DFT results

1. Ba2Mg6Zn3 in P-62m: r2SCAN hull distance 84 meV atom⁻¹, cohesive energy (E_coh) 1.76 eV per atom, Fermi-level density of states 0.94 per eV per atom, unenhanced Sommerfeld coefficient γ 24.4 mJ/(mol K²), calculated density 3.37 g cm⁻³